DFT results

| Formula | Space group | Method | Remark | Result |
|---|---|---|---|---|
| hexagonal GeNbRu | P6̄m2 | PET-OMAD-S (machine-learned potential) | - | cell volume (Z = 1) 45.21 Å³; volume per atom 15.07 Å³ |
| tetragonal C₂TaZr | P4/mmm | MACE-MPA-0 (machine-learned potential) | - | cell volume 48.20 Å³; number of formula units Z 1; volume per atom 12.05 Å³ |
| orthorhombic AlBiIn₃P₃ | Amm2 | PET-OMat-S (machine-learned potential) | doubtful: it relaxed to a cell whose proportions differ from the given one's by over 8% | cell volume 394.8 Å³; number of formula units Z 2 |
| monoclinic Al₃S₂Se₂ | C2/m | SG4 | - | cell volume (Z = 2) 257.9 Å³ |
| orthorhombic AgBiBr₂S | Cmcm | r2SCAN+D4 | - | cell volume (Z = 4) 520.8 Å³; volume per atom 26.04 Å³ |
| hexagonal Nb₃Se₆Zn | P6₃22 | r²SCAN | - | cell volume (20 atoms) 414.4 Å³ |
| tetragonal AsFrNa₂O₄ | I4̄2m | r2SCAN+D3(BJ) | - | cell volume 272.0 Å³; number of formula units Z 2 |
| monoclinic HfPt₂S₅Te | Cm | optB88-vdW | - | cell volume 398.7 Å³; number of atoms in the cell 18 |
| trigonal Ga₂In₂SSe₃ | P3m1 | PBE+D3(BJ) | - | cell volume 208.9 Å³; number of formula units Z 1 |
| orthorhombic Cu₂In₃Ni₂Sn | Pmm2 | GGA-PBE | - | cell volume 140.1 Å³; number of formula units Z 1 |
| monoclinic MgTi₃Zn₆ | P2₁/m | r²SCAN | - | cell volume 307.4 Å³; number of atoms in the cell 20; volume per atom 15.37 Å³ |
| CrB-type GeY | Cmcm | DFT-LDA | - | cell volume 171.3 Å³; number of atoms in the cell 8 |
| LuGeSi | Cmcm | HSE | - | cell volume 232.6 Å³; number of atoms in the cell 12 |
| SrAgAs | P63/mmc | r²SCAN | - | cell volume 149.5 Å³; number of atoms in the cell 6 |
| FeTh2S5 | C2/c | r2SCAN+rVV10 | - | cell volume 682.6 Å³; number of formula units Z 4 |
| rhombohedral Cl₆Cu₂Ti | R3̄ | HSE | - | cell volume (hexagonal axes) 713.3 Å³; number of formula units Z 3 |
| rhombohedral GaGeNi | R3̄m | r²SCAN | - | cell volume (hexagonal axes, 36 atoms) 536.0 Å³ |
| Mg2Cd3SeTe4 | R3m | vdW-DF-cx | - | cell volume (hexagonal axes) 982.2 Å³; number of atoms in the cell 30 |
| trigonal PtSTe | P3m1 | vdW-DF-cx | - | cell volume 62.21 Å³; number of formula units Z 1; volume per atom 20.74 Å³ |
| tetragonal AlC₂KN₄ | I4̄2d | r2SCAN+rVV10 | - | cell volume 482.6 Å³; number of formula units Z 4; volume per atom 15.08 Å³ |
| trigonal Al₆CoCu₂Ni | P3m1 | PET-OMat-S (machine-learned potential) | - | cell volume (Z = 1) 142.4 Å³ |
| monoclinic FeLi₂O₄Si | P2/c | r2SCAN+U | - | cell volume (Z = 2) 136.5 Å³; volume per atom 8.530 Å³ |
| PbFCl-type BiBrO | - | MS2 | - | cell volume 131.9 Å³; number of atoms in the cell 6 |
| MgIr2Ge2 | Pmmn | r2SCAN+rVV10+SOC | - | cell volume (10 atoms) 161.6 Å³ |
| trigonal InN₃ScY | P3m1 | DFT-LDA | - | cell volume 74.24 Å³; number of formula units Z 1 |
| monoclinic Nb₂PdSe₆ | C2/m | r2SCAN+rVV10 | - | cell volume (18 atoms) 399.8 Å³ |
| diamond (C) | - | PBE0 | - | cell volume 44.56 Å³; number of atoms in the cell 8 |
| SrNi2As2 | P4/nmm | GGA-PBEsol | - | cell volume 168.0 Å³; number of atoms in the cell 10 |
| hexagonal Hf₉SW₄ | P6₃/mmc | r²SCAN | - | cell volume 557.8 Å³; number of atoms in the cell 28 |
| trigonal MgS₂TeZn₂ | P3m1 | AM05 | - | cell volume (Z = 1) 140.3 Å³; volume per atom 23.38 Å³ |
| rhombohedral Pt₃Si₂ | R3̄m | optPBE-vdW | - | cell volume (hexagonal axes) 506.3 Å³; number of formula units Z 6; volume per atom 16.88 Å³ |
| orthorhombic Au₃Cu | Pmm2 | r2SCAN+rVV10+SOC | - | cell volume (Z = 1) 63.45 Å³; volume per atom 15.86 Å³ |